| compound | symmetry | system | method | result |
|---|---|---|---|---|
| LaPd2Al3 | No. 191 | - | r2SCAN | imaginary dielectric function ε2 (interband only) at 0.5 eV 23; imaginary dielectric function ε2 (interband only) at 0.75 eV 15; imaginary dielectric function ε2 (interband only) at 1 eV 15; imaginary dielectric function ε2 (interband only) at 1.25 eV 14; imaginary dielectric function ε2 (interband only) at 1.5 eV 14; imaginary dielectric function ε2 (interband only) at 2 eV 16 |
| ScHfWO6 | No. 102 | - | r2SCAN+U shifted to the HSE06 gap | computed absorption onset relative to the band gap 0.23 eV; direct absorption onset at α = 10 μm⁻¹ 4.09 eV; α at 589 nm (direct transitions only) 0.92 per μm; maximum theoretical PV efficiency for a 0.5-micrometer-thick absorber (direct absorption only) 13.1 % |
| LiBaAl3N4 | No. 84 | (120)-oriented surface | r2SCAN+rVV10 | surface energy per unit area 1.36 J m⁻² |
| zinc-blende SiGe | - | Sb(Si)-Ga(Si), ordered alloy structure | r2SCAN | E_bind for (Ga(Si)–Sb(Si)) (q = 0) from Ga(Si) (q = -1) + Sb(Si) (q = +1) (> 0 is attractive) 0.28 eV |